crystal	symmetry	method	result
Cs₃KCl₄ (cesium potassium chloride)	Pm3̄m, No. 221	DFT-PBE	conventional cell volume (8 atoms) 333.7 Å³
Sc2AlN3	I4/mmm	DFT (LDA)	conventional cell volume 121.7 Å³; number of formula units Z 2
intermetallic Ba₂SrZn₃In₉	Fmm2, No. 42	DFT-r2SCAN	conventional cell volume 1617 Å³; number of formula units Z 4
Pb₂HgSn₂Te₅ (lead mercury tin telluride)	P4mm, No. 99	DFT-r2SCAN	conventional cell volume (Z = 1) 317.6 Å³; volume per atom 31.76 Å³